Task: estimate the r2SCAN+rVV10 result for ordered Ga0.875Al0.125Sb [F-43m, No. 216].
Answer: rms vibrational amplitude of gallium along a single axis at T = 298 K 0.107 Å, rms vibrational amplitude of aluminum along a single axis at T = 298 K 0.106 Å and rms vibrational amplitude of antimony along a single axis at T = 298 K 0.099 Å

Task: estimate the r2SCAN+U result for Sr3YFeO6 [R-3c].
Answer: rms vibrational amplitude of strontium along a single axis at T = 298 K 0.076 Å, rms vibrational amplitude of yttrium along a single axis at T = 298 K 0.066 Å, rms vibrational amplitude of iron along a single axis at T = 298 K 0.069 Å and rms vibrational amplitude of oxygen along a single axis at T = 298 K 0.084 Å

Q: What does r2SCAN give for GaAlAsP [R3m]?
A: The rms vibrational amplitude of gallium along a single axis at T = 298 K is 0.087 Å, the rms vibrational amplitude of aluminum along a single axis at T = 298 K is 0.088 Å, the rms vibrational amplitude of arsenic along a single axis at T = 298 K is 0.082 Å and the rms vibrational amplitude of phosphorus along a single axis at T = 298 K is 0.081 Å.

Q: What does r2SCAN+U give for BaMn3(P2O7)2 [P21/c, No. 14]?
A: The rms vibrational amplitude of barium along a single axis at T = 298 K is 0.095 Å, the rms vibrational amplitude of manganese along a single axis at T = 298 K is 0.085 Å, the rms vibrational amplitude of phosphorus along a single axis at T = 298 K is 0.073 Å and the rms vibrational amplitude of oxygen along a single axis at T = 298 K is 0.096 Å.

Task: estimate the r2SCAN result for Nb4CrSi3 [I4/mcm].
Answer: rms vibrational amplitude of niobium along a single axis at T = 298 K 0.056 Å, rms vibrational amplitude of chromium along a single axis at T = 298 K 0.064 Å and rms vibrational amplitude of silicon along a single axis at T = 298 K 0.064 Å

Task: estimate the r2SCAN result for RbCrUO6(OH)·H2O [P21/c].
Answer: rms vibrational amplitude of rubidium along a single axis at T = 298 K 0.183 Å, rms vibrational amplitude of chromium along a single axis at T = 298 K 0.120 Å, rms vibrational amplitude of uranium along a single axis at T = 298 K 0.115 Å, rms vibrational amplitude of oxygen along a single axis at T = 298 K 0.162 Å and rms vibrational amplitude of hydrogen along a single axis at T = 298 K 0.214 Å

Task: estimate the r2SCAN result for Na3Sc(BO3)2 [P21/c, No. 14].
Answer: rms vibrational amplitude of sodium along a single axis at T = 298 K 0.130 Å, rms vibrational amplitude of scandium along a single axis at T = 298 K 0.078 Å, rms vibrational amplitude of boron along a single axis at T = 298 K 0.081 Å and rms vibrational amplitude of oxygen along a single axis at T = 298 K 0.110 Å

Task: estimate the r2SCAN+U result for Fe2O(PO4) [C2/c, No. 15].
Answer: rms vibrational amplitude of iron along a single axis at T = 298 K 0.074 Å, rms vibrational amplitude of phosphorus along a single axis at T = 298 K 0.063 Å and rms vibrational amplitude of oxygen along a single axis at T = 298 K 0.091 Å

Q: What does r2SCAN give for YTa7O19 [P-6c2, No. 188]?
A: The rms vibrational amplitude of yttrium along a single axis at T = 298 K is 0.081 Å, the rms vibrational amplitude of tantalum along a single axis at T = 298 K is 0.063 Å and the rms vibrational amplitude of oxygen along a single axis at T = 298 K is 0.083 Å.

Q: What does r2SCAN give for ZnAlAsSe [R3m]?
A: The rms vibrational amplitude of zinc along a single axis at T = 298 K is 0.110 Å, the rms vibrational amplitude of aluminum along a single axis at T = 298 K is 0.093 Å, the rms vibrational amplitude of arsenic along a single axis at T = 298 K is 0.088 Å and the rms vibrational amplitude of selenium along a single axis at T = 298 K is 0.092 Å.

Q: What does r2SCAN give for MgZn2S3 [Cmc21, No. 36]?
A: The rms vibrational amplitude of magnesium along a single axis at T = 298 K is 0.108 Å, the rms vibrational amplitude of zinc along a single axis at T = 298 K is 0.106 Å and the rms vibrational amplitude of sulfur along a single axis at T = 298 K is 0.096 Å.

Q: What does r2SCAN give for Rh2Al9 [P21/c, No. 14]?
A: The rms vibrational amplitude of rhodium along a single axis at T = 298 K is 0.060 Å and the rms vibrational amplitude of aluminum along a single axis at T = 298 K is 0.094 Å.